First-principles data

formula & space group & theory & cell volume [Å³] & number of atoms in the cell \\
\hline
AgCu3 & P4/nmm & MACE-MPA-0 (machine-learned potential) & 108.6 & 8 \\